We ran PET-OMat-S (machine-learned potential) on YSc2N3 (Immm) and found that its unit cell volume is 151.5 Å³, its number of formula units Z is 2 and its volume per atom is 12.63 Å³.

We ran r²SCAN+rVV10 on Li2O3Sn (C2/m) and found that its unit-cell volume (Z = 4) is 235.4 Å³.

When La2Mg4NiPt (Amm2) is calculated with r²SCAN, the unit cell volume is 366.9 Å³ and the number of atoms in the cell is 16.

We ran r²SCAN+U on Cu4MgO12Ta3 (R3) and found that its unit cell volume (hexagonal axes) is 648.6 Å³ and its number of atoms in the cell is 60.

When AsCd2Cl (R-3m) is calculated with PBE, the unit cell volume (hexagonal axes, 12 atoms) is 295.5 Å³.

We ran MACE-MPA-0 (machine-learned potential) on BiFe2O6Ti (R3) and found that its cell volume V (hexagonal axes, 30 atoms) is 366.2 Å³.

When BiCsF4Fr2H2 (I4/mmm) is calculated with HSE06, the volume of the unit cell (20 atoms) is 528.8 Å³.

When Se2Te4Zr3 (Cm) is calculated with rVV10, the unit cell volume is 535.9 Å³ and the number of formula units Z is 2.

When TlNbTeO6 (Ima2) is calculated with r²SCAN, the unit cell volume (36 atoms) is 547.6 Å³.

We ran PBEsol on Ni3Sc2Si (P6_3/mmc) and found that its unit cell volume is 160.9 Å³, its number of formula units Z is 2 and its volume per atom is 13.41 Å³.

When Cl5Fr2OW (I4mm) is calculated with r²SCAN, the conventional cell volume (18 atoms) is 565.9 Å³ and the volume per atom is 31.44 Å³.

When InRh2Ti (P4/mmm) is calculated with HSE06, the volume of the conventional unit cell is 61.95 Å³, the number of atoms in the cell is 4 and the volume per atom is 15.49 Å³.

We ran PBE on GaMnNi2 (I4/mmm) and found that its conventional cell volume is 97.85 Å³, its number of atoms in the cell is 8 and its volume per atom is 12.23 Å³.

When CuSeTl (P6_3/mmc) is calculated with r²SCANh, the cell volume V is 143.1 Å³ and the number of atoms in the cell is 6.

When FeIr2Mo (P4/mmm) is calculated with LDA, the unit cell volume (4 atoms) is 52.69 Å³ and the volume per atom is 13.17 Å³.

We ran r²SCAN on AlGa3N4 (Pmn2_1) and found that its unit-cell volume is 178.1 Å³ and its number of formula units Z is 2.